Computed values

formula  space group  functional  result
Bi3GaSe6  No. 62  r2SCAN+rVV10  unit cell volume 1130 Å³; number of formula units Z 4
BGeMnO5  No. 14  r2SCAN+U  unit cell volume 363.8 Å³; number of formula units Z 4
O6Pb2ScTa  No. 87  r2SCAN  unit cell volume (Z = 2) 266.9 Å³; volume per atom 13.34 Å³
AlN2Sc  No. 123  PBE  unit cell volume 40.69 Å³; number of formula units Z 1; volume per atom 10.17 Å³